DFT results

tetragonal MgSc2Se4 in I-42d, #122
functional: r2SCAN meta-GGA
atomic volume: 23.7 Å³ per atom

Sc4Ru3Rh in I4/mmm
functional: r2SCAN meta-GGA
real dielectric function ε_1(633 nm): 3.4
imaginary part of the dielectric function at 633 nm: 9.7